HISS run on RbKLiP (P6₃mc) (remark: doubtful: it relaxed to a cell whose proportions differ from the given one's by over 8%) finished: electron effective mass = 0.24 m0
r2SCAN+U run on Ti₂TaO₆ (C2/m) finished: electron effective mass = 1.40 m0